First-principles data

| Crystal | Space group | Functional | Result |
|---|---|---|---|
| SrTi2F10 | C2/c | r2SCAN with spin–orbit coupling | valence-band spin splitting 0.00 meV; spin-splitting coefficient α_VB 0.00 eV Å; spin-splitting energy ΔE (CB) 0.00 meV; spin-splitting coefficient α for conduction electrons 0.00 eV Å |
| CsRbBeF4 | P2_1/m | r2SCAN with spin–orbit coupling | valence-band spin splitting 0.00 meV; spin-splitting coefficient α_VB 0.00 eV Å; spin-splitting energy ΔE (CB) 0.00 meV; spin-splitting coefficient α for conduction electrons 0.00 eV Å |
| C14H19N7 | P-1 | r2SCAN with spin–orbit coupling | valence-band spin splitting 0.00 meV; spin-splitting coefficient α_VB 0.00 eV Å; spin-splitting energy ΔE (CB) 0.00 meV; spin-splitting coefficient α for conduction electrons 0.00 eV Å |
| P-phase Cu2MoS4 | - | r2SCAN with spin–orbit coupling | valence-band spin splitting 0.00 meV; spin-splitting energy ΔE (CB) 0.00 meV; spin-splitting coefficient α for conduction electrons 0.10 eV Å |
| Ba2GeO4 | Pna2_1 | r2SCAN with spin–orbit coupling | valence-band spin splitting 6 meV; spin-splitting energy ΔE (CB) 0.00 meV |
| Tl2ZnSnBr6 | R-3 | r2SCAN with spin–orbit coupling | valence-band spin splitting 0.00 meV; spin-splitting coefficient α_VB 0.00 eV Å; spin-splitting energy ΔE (CB) 0.00 meV; spin-splitting coefficient α for conduction electrons 0.00 eV Å |
| LiInSe2 | R-3m | r2SCAN with spin–orbit coupling | valence-band spin splitting 0.00 meV; spin-splitting coefficient α_VB 0.00 eV Å; spin-splitting energy ΔE (CB) 0.00 meV; spin-splitting coefficient α for conduction electrons 0.00 eV Å |
| K2NbF7 | P2_1/c | r2SCAN with spin–orbit coupling | valence-band spin splitting 0.00 meV; spin-splitting coefficient α_VB 0.00 eV Å; spin-splitting energy ΔE (CB) 0.00 meV; spin-splitting coefficient α for conduction electrons 0.00 eV Å |
| C48H26S2 | C2 | r2SCAN with spin–orbit coupling | valence-band spin splitting 0.00 meV; spin-splitting energy ΔE (CB) 0.00 meV |
| K2SCl4 | I4/mmm | r2SCAN with spin–orbit coupling | valence-band spin splitting 0.00 meV; spin-splitting coefficient α_VB 0.00 eV Å; spin-splitting energy ΔE (CB) 0.00 meV; spin-splitting coefficient α for conduction electrons 0.00 eV Å |
| Cs2ZnFe(CN)6 | Fm-3m | r2SCAN with spin–orbit coupling | valence-band spin splitting 0.00 meV; spin-splitting coefficient α_VB 0.00 eV Å; spin-splitting energy ΔE (CB) 0.00 meV; spin-splitting coefficient α for conduction electrons 0.00 eV Å |
| RbAuBr2Cl | C2/m | r2SCAN with spin–orbit coupling | valence-band spin splitting 0.00 meV; spin-splitting coefficient α_VB 0.00 eV Å; spin-splitting energy ΔE (CB) 0.00 meV; spin-splitting coefficient α for conduction electrons 0.00 eV Å |
| RbNaNiAs2 | Cmcm | r2SCAN with spin–orbit coupling | valence-band spin splitting 0.00 meV; spin-splitting coefficient α_VB 0.00 eV Å; spin-splitting energy ΔE (CB) 0.00 meV; spin-splitting coefficient α for conduction electrons 0.00 eV Å |
| ScPaTe4 | P2/m | r2SCAN with spin–orbit coupling | valence-band spin splitting 0.00 meV; spin-splitting coefficient α_VB 0.00 eV Å; spin-splitting energy ΔE (CB) 0.00 meV; spin-splitting coefficient α for conduction electrons 0.00 eV Å |
| AgCuZrS3 | Pnma | r2SCAN with spin–orbit coupling | valence-band spin splitting 0.00 meV; spin-splitting coefficient α_VB 0.00 eV Å; spin-splitting energy ΔE (CB) 0.00 meV; spin-splitting coefficient α for conduction electrons 0.00 eV Å |
| Ba2LaGaS5 | Cmc21 | r2SCAN with spin–orbit coupling | valence-band spin splitting 0.00 meV; spin-splitting energy ΔE (CB) 0.00 meV |